Calculated properties

Task: estimate the r2SCAN result for Mo2TaZr (Imm2, orthorhombic).
Answer: unit cell volume (Z = 2) 140.9 Å³

Task: estimate the SevenNet-l3i5 (machine-learned potential) result for 4H-ZnSe (P63mc).
Answer: unit cell volume (8 atoms) 189.5 Å³ and volume per atom 23.68 Å³

Q: What does r2SCAN give for AuNbTa3 (Cm, monoclinic)?
A: The unit cell volume is 178.7 Å³, the number of atoms in the cell is 10 and the volume per atom is 17.87 Å³.

Task: estimate the HSE12s result for Cd3PbS2Te2 (P3m1, trigonal).
Answer: unit cell volume 256.9 Å³ and number of formula units Z 1

Q: What does rigid-ion Morse (force field) give for hexagonal GeO2?
A: The conventional cell volume is 149.6 Å³ and the number of formula units Z is 3.

Task: estimate the PBE result for Al2CuRh (Fm-3m, cubic).
Answer: unit cell volume (16 atoms) 217.4 Å³

Q: What does r2SCAN give for MoZnCdMgO6 (R3, rhombohedral)?
A: The cell volume (hexagonal axes) is 335.9 Å³ and the number of formula units Z is 3.

Task: estimate the SG4 result for Al3CuLa2 (P3m1, trigonal).
Answer: cell volume V (6 atoms) 137.1 Å³